Calculated properties

We ran r²SCAN on AgF<sub>4</sub>Y (I4<sub>1</sub>md, tetragonal) and found that its volume of the unit cell is 408.7 Å³ and its number of atoms in the cell is 24. When RuMn (P4/mmm) is calculated with DFT-LDA, the volume of the unit cell (Z = 1) is 23.68 Å³. We ran MACE-MPA-0 (machine-learned potential) on Br<sub>4</sub>CuIn (R-3m, rhombohedral) and found that its volume of the unit cell (hexagonal axes) is 539.8 Å³ and its number of formula units Z is 3. We ran r2SCAN+U on BFeNi<sub>2</sub>O<sub>5</sub> (Cmcm, orthorhombic) and found that its volume of the unit cell is 338.8 Å³ and its number of atoms in the cell is 36. When Li2MgGe5 (I-42d) is calculated with r²SCAN, the volume of the unit cell (32 atoms) is 665.3 Å³. When AuCoSe<sub>2</sub> (Amm2, orthorhombic) is calculated with GGA-PBE (remark: doubtful), the volume of the unit cell is 556.3 Å³ and the number of formula units Z is 6. We ran GGA-PBEsol on CdGa<sub>2</sub>N<sub>8</sub>P<sub>2</sub>Zn<sub>3</sub> (P1, triclinic) and found that its volume of the unit cell is 175.7 Å³ and its number of atoms in the cell is 16. When AlNaO<sub>4</sub>V (I-4, tetragonal) is calculated with DFT-LDA, the volume of the unit cell (Z = 2) is 197.1 Å³.